## CaAg2Te2 (P-3m1)
r2SCAN+rVV10 results
volume of the unit cell: 135.2 Å³
number of atoms in the cell: 5

## BaPdS3 (P6_3/mmc)
DFT-r2SCAN results
unit cell volume (10 atoms): 232.9 Å³
volume per atom: 23.29 Å³

## CoPt4Zn (P4/mmm)
DFT-HSE06 results
cell volume V (6 atoms): 87.01 Å³

## ScMo5 (C2/m)
HISS results
cell volume V: 192.2 Å³
number of formula units Z: 2
volume per atom: 16.01 Å³

## BaSrBiAsO6 (R3)
DFT-r2SCAN results
conventional cell volume (hexagonal axes): 422.7 Å³
number of atoms in the cell: 30

## ZnAl2 (P-3m1)
PET-OMat-S (machine-learned potential) results
conventional cell volume (Z = 1): 48.19 Å³

## Y2SnSi (Amm2)
DFT-r2SCAN results
conventional cell volume: 197.4 Å³
number of formula units Z: 2
volume per atom: 24.68 Å³

## UNI (P4/nmm)
r2SCAN+rVV10 results
cell volume V (6 atoms): 143.9 Å³

## TaV2Rh3Ni6 (C2/m)
DFT-r2SCAN results
cell volume V (Z = 2): 292.0 Å³

## BiCuS (Pnma)
DFT-r2SCAN results
conventional cell volume: 286.6 Å³
number of formula units Z: 4
volume per atom: 23.88 Å³

## NaYIn2Cl6 (R3)
PET-MAD-S 1.6 (machine-learned potential) results
unit cell volume (hexagonal axes): 896.4 Å³
number of atoms in the cell: 30
volume per atom: 29.88 Å³

## In4GaAlN6 (P3m1)
DFT-PBE results
unit cell volume (12 atoms): 173.0 Å³

## Cd2MgSe3 (Imm2)
DFT-PBEsol results
unit cell volume (Z = 2): 330.0 Å³

## V2CrRh9 (P4/mmm)
MACE-MPA-0 (machine-learned potential) results
unit-cell volume: 167.1 Å³
number of formula units Z: 1

## LaPt4 (I4/mmm)
MS-B86bl results
volume of the unit cell: 187.4 Å³
number of atoms in the cell: 10

## TaFeGa5 (P4/mmm)
DFT-r2SCAN results
unit cell volume: 106.0 Å³
number of atoms in the cell: 7

## Ra3Pd8 (C2/m)
BEEF-vdW results
cell volume (22 atoms): 560.6 Å³

## potassium tritelluride (K2Te3) (C2/c)
DFT-r2SCAN results
conventional cell volume: 765.6 Å³
number of formula units Z: 4

## H4Hg2N2BrCl (Pmm2)
DFT (LDA) results
unit cell volume: 144.6 Å³
number of formula units Z: 1

## Sn2CSi5 (Cmm2)
DFT-PBEsol results
conventional cell volume (16 atoms): 322.8 Å³

## MgZnSe2 (I-42d)
r2SCAN+rVV10 results
unit cell volume: 387.4 Å³
number of atoms in the cell: 16

## Mg4Cu2S5O (C2/m)
SevenNet-0 (machine-learned potential) results
volume of the conventional unit cell: 401.2 Å³
number of formula units Z: 2

## LuSc5Rh4 (P4/mmm)
DFT-PBEsol results
unit-cell volume (Z = 1): 180.3 Å³

## lithium gallium sulfide (LiGaS2) (P-4m2)
PET-OMat-S+D3(BJ) (machine-learned potential) results
cell volume: 77.12 Å³
number of formula units Z: 1

## Ga3AlP3As (Pmm2)
GFN1-xTB (tight binding) results
conventional cell volume: 179.4 Å³
number of atoms in the cell: 8

## CuFeO2 (P3m1)
r2SCAN+U results
cell volume (4 atoms): 47.88 Å³

## TaNb3Ni4Si4 (Pm)
DFT-r2SCAN results
volume of the conventional unit cell: 160.3 Å³
number of atoms in the cell: 12

## La2Ti3AuSi4 (P-4m2)
DFT-r2SCAN results
unit cell volume: 197.2 Å³
number of formula units Z: 1

## shandite Rh3Sn2S2 (R-3m)
SevenNet-l3i5 (machine-learned potential) results
unit cell volume (hexagonal axes): 382.6 Å³
number of formula units Z: 3

## LiAg2CeF6 (Fm-3m)
r2SCAN+U results
cell volume: 584.0 Å³
number of formula units Z: 4

## RuBC (Amm2)
MACE-MPA-0 (machine-learned potential) results
unit cell volume (6 atoms): 55.22 Å³

## Nb4NiSi (P4/mcc)
DFT-r2SCAN results
volume of the unit cell (Z = 2): 191.3 Å³
volume per atom: 15.94 Å³